{"formula": "Y12Co6Sn", "sg": "Im-3", "xc": "r2SCAN", "⟨V_Bader⟩(Y) [Å3]": 20.0, "⟨V_Bader⟩(Co) [Å3]": 26.3, "⟨V_Bader⟩(Sn) [Å3]": 48.2}
{"formula": "VCr3As4", "sg": "#10", "xc": "r2SCAN", "⟨V_Bader⟩(V) [Å3]": 11.0, "⟨V_Bader⟩(Cr) [Å3]": 11.0, "⟨V_Bader⟩(As) [Å3]": 22.5}
{"formula": "TiV4Mo", "sg": "P21/m", "xc": "r2SCAN", "⟨V_Bader⟩(Ti) [Å3]": 11.2, "⟨V_Bader⟩(V) [Å3]": 13.8, "⟨V_Bader⟩(Mo) [Å3]": 21.1}
{"formula": "Na2CeS3", "sg": "#12", "xc": "r2SCAN", "⟨V_Bader⟩(Na) [Å3]": 9.5, "⟨V_Bader⟩(Ce) [Å3]": 18.4, "⟨V_Bader⟩(S) [Å3]": 34.4}
{"formula": "C9H16Cl2NO8Pr", "sg": "#2", "xc": "r2SCAN+rVV10", "⟨V_Bader⟩(N) [Å3]": 11.2, "⟨V_Bader⟩(H) [Å3]": 3.8, "⟨V_Bader⟩(Pr) [Å3]": 16.4, "⟨V_Bader⟩(C) [Å3]": 8.9, "⟨V_Bader⟩(O) [Å3]": 16.7, "⟨V_Bader⟩(Cl) [Å3]": 33.4}
{"formula": "ZrNbCu2Ge4", "sg": "P4mm", "xc": "r2SCAN", "⟨V_Bader⟩(Zr) [Å3]": 14.1, "⟨V_Bader⟩(Nb) [Å3]": 14.8, "⟨V_Bader⟩(Cu) [Å3]": 12.5, "⟨V_Bader⟩(Ge) [Å3]": 18.1}
{"formula": "C16H12Cl2N4Zn", "sg": "#2", "xc": "r2SCAN+rVV10", "⟨V_Bader⟩(Zn) [Å3]": 11.7, "⟨V_Bader⟩(C) [Å3]": 9.9, "⟨V_Bader⟩(N) [Å3]": 14.6, "⟨V_Bader⟩(H) [Å3]": 6.4, "⟨V_Bader⟩(Cl) [Å3]": 35.4}
{"formula": "Ca2AgAu4Sn3", "sg": "#115", "xc": "r2SCAN", "⟨V_Bader⟩(Ca) [Å3]": 15.8, "⟨V_Bader⟩(Ag) [Å3]": 21.4, "⟨V_Bader⟩(Au) [Å3]": 27.8, "⟨V_Bader⟩(Sn) [Å3]": 23.9}
{"formula": "C11H11NOS2", "sg": "#2", "xc": "r2SCAN+rVV10", "⟨V_Bader⟩(C) [Å3]": 9.8, "⟨V_Bader⟩(H) [Å3]": 6.0, "⟨V_Bader⟩(O) [Å3]": 13.9, "⟨V_Bader⟩(N) [Å3]": 12.3, "⟨V_Bader⟩(S) [Å3]": 26.4}
{"formula": "LuAuIn", "sg": "#189", "xc": "r2SCAN", "⟨V_Bader⟩(Lu) [Å3]": 15.5, "⟨V_Bader⟩(Au) [Å3]": 27.8, "⟨V_Bader⟩(In) [Å3]": 22.0}
{"formula": "Sr2HoMoO6", "sg": "#14", "xc": "r2SCAN+U", "⟨V_Bader⟩(Sr) [Å3]": 16.4, "⟨V_Bader⟩(Ho) [Å3]": 12.6, "⟨V_Bader⟩(Mo) [Å3]": 9.2, "⟨V_Bader⟩(O) [Å3]": 13.9}
{"formula": "MgNiSi", "sg": "#129", "xc": "r2SCAN", "⟨V_Bader⟩(Mg) [Å3]": 6.2, "⟨V_Bader⟩(Ni) [Å3]": 14.5, "⟨V_Bader⟩(Si) [Å3]": 23.9}
{"formula": "Ce(SeO3)2", "sg": "#14", "xc": "r2SCAN", "⟨V_Bader⟩(Ce) [Å3]": 15.4, "⟨V_Bader⟩(Se) [Å3]": 15.1, "⟨V_Bader⟩(O) [Å3]": 14.7}
{"formula": "ZnMn2S4", "sg": "Fd-3m", "xc": "r2SCAN", "⟨V_Bader⟩(Zn) [Å3]": 13.5, "⟨V_Bader⟩(Mn) [Å3]": 10.0, "⟨V_Bader⟩(S) [Å3]": 23.9}
{"formula": "NaCuHfSe3", "sg": "#62", "xc": "r2SCAN", "⟨V_Bader⟩(Na) [Å3]": 9.9, "⟨V_Bader⟩(Cu) [Å3]": 13.4, "⟨V_Bader⟩(Hf) [Å3]": 13.2, "⟨V_Bader⟩(Se) [Å3]": 32.3}
{"formula": "Hf3Zr3MnSb2", "sg": "#189", "xc": "r2SCAN", "⟨V_Bader⟩(Hf) [Å3]": 18.5, "⟨V_Bader⟩(Zr) [Å3]": 17.6, "⟨V_Bader⟩(Mn) [Å3]": 22.6, "⟨V_Bader⟩(Sb) [Å3]": 30.8}
{"formula": "sodium monosilicide", "sg": "#15", "xc": "r2SCAN", "⟨V_Bader⟩(Na) [Å3]": 10.7, "⟨V_Bader⟩(Si) [Å3]": 36.6}
{"formula": "La2CuZnO6", "sg": "#148", "xc": "r2SCAN", "⟨V_Bader⟩(La) [Å3]": 17.3, "⟨V_Bader⟩(Cu) [Å3]": 6.9, "⟨V_Bader⟩(Zn) [Å3]": 7.5, "⟨V_Bader⟩(O) [Å3]": 11.4}
{"formula": "USnCl6", "sg": "#163", "xc": "r2SCAN+U", "⟨V_Bader⟩(U) [Å3]": 19.2, "⟨V_Bader⟩(Sn) [Å3]": 22.3, "⟨V_Bader⟩(Cl) [Å3]": 33.5}
{"formula": "Hf2NiC", "sg": "Cmcm", "xc": "r2SCAN", "⟨V_Bader⟩(Hf) [Å3]": 12.9, "⟨V_Bader⟩(Ni) [Å3]": 17.0, "⟨V_Bader⟩(C) [Å3]": 14.7}
{"formula": "ScZrB4", "sg": "#191", "xc": "r2SCAN", "⟨V_Bader⟩(Sc) [Å3]": 9.4, "⟨V_Bader⟩(Zr) [Å3]": 11.8, "⟨V_Bader⟩(B) [Å3]": 9.9}
{"formula": "Hf3Zr3MnBi2", "sg": "#189", "xc": "r2SCAN", "⟨V_Bader⟩(Hf) [Å3]": 19.1, "⟨V_Bader⟩(Zr) [Å3]": 18.4, "⟨V_Bader⟩(Mn) [Å3]": 22.6, "⟨V_Bader⟩(Bi) [Å3]": 32.4}
{"formula": "PuIr6Si4", "sg": "#187", "xc": "r2SCAN", "⟨V_Bader⟩(Pu) [Å3]": 18.1, "⟨V_Bader⟩(Ir) [Å3]": 18.1, "⟨V_Bader⟩(Si) [Å3]": 8.9}
{"formula": "ScZr2Pd3", "sg": "#123", "xc": "r2SCAN", "⟨V_Bader⟩(Sc) [Å3]": 10.7, "⟨V_Bader⟩(Zr) [Å3]": 14.8, "⟨V_Bader⟩(Pd) [Å3]": 23.2}
{"formula": "BaSrAuSi3", "sg": "#69", "xc": "r2SCAN", "⟨V_Bader⟩(Ba) [Å3]": 26.4, "⟨V_Bader⟩(Sr) [Å3]": 20.2, "⟨V_Bader⟩(Au) [Å3]": 30.7, "⟨V_Bader⟩(Si) [Å3]": 24.2}
{"formula": "Nb2CuZn", "sg": "#123", "xc": "r2SCAN", "⟨V_Bader⟩(Nb) [Å3]": 15.6, "⟨V_Bader⟩(Cu) [Å3]": 14.8, "⟨V_Bader⟩(Zn) [Å3]": 15.3}
{"formula": "Ca2In", "sg": "#194", "xc": "r2SCAN", "⟨V_Bader⟩(Ca) [Å3]": 17.6, "⟨V_Bader⟩(In) [Å3]": 59.8}
{"formula": "C6H11Cl2N3O10", "sg": "#2", "xc": "r2SCAN+rVV10", "⟨V_Bader⟩(C) [Å3]": 9.6, "⟨V_Bader⟩(H) [Å3]": 3.3, "⟨V_Bader⟩(O) [Å3]": 16.4, "⟨V_Bader⟩(N) [Å3]": 12.0, "⟨V_Bader⟩(Cl) [Å3]": 5.5}
{"formula": "Pa2Ru6P", "sg": "#225", "xc": "r2SCAN", "⟨V_Bader⟩(Pa) [Å3]": 18.2, "⟨V_Bader⟩(Ru) [Å3]": 16.4, "⟨V_Bader⟩(P) [Å3]": 10.9}
{"formula": "Ca2ZnPN", "sg": "#11", "xc": "r2SCAN", "⟨V_Bader⟩(Ca) [Å3]": 13.5, "⟨V_Bader⟩(Zn) [Å3]": 15.5, "⟨V_Bader⟩(P) [Å3]": 32.8, "⟨V_Bader⟩(N) [Å3]": 18.2}
{"formula": "Sc4RuGa", "sg": "#123", "xc": "r2SCAN", "⟨V_Bader⟩(Sc) [Å3]": 15.6, "⟨V_Bader⟩(Ru) [Å3]": 29.7, "⟨V_Bader⟩(Ga) [Å3]": 28.7}
{"formula": "CsTlPb", "sg": "#8", "xc": "r2SCAN", "⟨V_Bader⟩(Cs) [Å3]": 45.2, "⟨V_Bader⟩(Tl) [Å3]": 43.3, "⟨V_Bader⟩(Pb) [Å3]": 45.8}